Q: What does r²SCAN give for BaMnAsF in P4/nmm?
A: The formation energy per atom is -2.22 eV/atom.

Q: What does PBEsol give for orthorhombic InS in Pnnm?
A: The static εr is 18.6.

Q: What does PBEsol give for fluorite-type SrCl2 in Fm-3m (-1% biaxial strain in the (110) plane) (remark: without LO-TO splitting)?
A: The highest Γ-point phonon frequency is 188 cm-1.

Q: What does r²SCAN give for TiIr₃ in I4/mmm?
A: The wavenumber of the lowest-lying optical phonon at the Brillouin zone centre (negative if imaginary) is 104.4 cm-1, the 300 K lattice-scattering resistivity in the basal plane is 23.25 μΩ-cm, the c-axis resistivity due to electron-phonon scattering at 300 K is 21.97 μΩ-cm, the λe-ph is 0.511 and the 300 K electron mean free path is 4.561 nm.

Task: estimate the GFN1-xTB (tight binding) result for GeSi₁₁ in Cm (remark: doubtful).
Answer: me* 0.36 m_e

Task: estimate the r²SCAN result for RbYH₄ in R3̄m.
Answer: theoretical density 2.94 g/cc, decomposition energy ΔEd (compound minus competing phases) 120 meV per atom and cohesive energy 2.81 eV/atom

Task: estimate the PBEsol result for Ti₂CN in R3m.
Answer: N(E) within ~0.2 eV of EF 0.407 states/eV per atom, average electron speed at the Fermi level 4.047 10⁵ m/s, free-carrier plasma energy averaged over all directions 4.226 eV, Drude plasma frequency for light polarized in the basal plane 4.212 eV, Drude plasma energy ħω_p along the c axis 4.254 eV and ρ0λ averaged over transport directions 12.48 10⁻¹⁶ Ω m²

Q: What does r2SCAN+rVV10 give for YNBr in C2/m?
A: The theoretical density is 4.92 g/cc, the decomposition energy ΔEd (compound minus competing phases) is 156 meV per atom and the cohesive energy is 5.26 eV/atom.

Task: estimate the PBEsol result for L11 PtCu (+4.5% uniaxial strain along [0001]).
Answer: calculated energy gap 0.00 eV

Task: estimate the PBEsol result for V3W in Fm-3m.
Answer: N(E) within ~0.4 eV of EF 1.245 states/eV per atom, highest phonon frequency at q = 0 for the cell used in the calculation 285.1 cm-1 and mixing energy relative to V and W in the Im3̄m structure -41.29 meV per atom

Q: What does r²SCAN give for Ca₂CoNi₃ in R3̄m?
A: The net magnetic moment μ is 0.35 Bohr magnetons per atom.

Q: What does PBE+D3(BJ) give for W₂SSe₃ in P3̄m1?
A: The wavenumber of the lowest-lying optical phonon at the Brillouin zone centre (negative if imaginary) is 18.25 cm-1.

Task: estimate the LDA result for T2-Mo₅B₂Si (remark: doubtful: it includes the strain energy of another functional's geometry).
Answer: formation energy per atom -0.45 eV/atom

Task: estimate the GFN1-xTB (tight binding) result for Ge₁₃Si in R3m (remark: doubtful: the gap is so narrow that the bands may be crossed or inverted).
Answer: calculated direct band gap 0.391 eV

Q: What does r2SCAN give for (Na, Pb)-codoped SnS (10^19.43 and 10^19.4 cm⁻³, respectively) grown at 300 °C and an anion share of 1?
A: The log10 p (cm^-3) is 19.59, the log₁₀(solubility/cm⁻³) is 20.09 and the supersaturation of the dopant is -0.168 eV.

Task: estimate the HSE06 result for LiCaBi in P6₃/mmc.
Answer: calculated energy gap 0.74 eV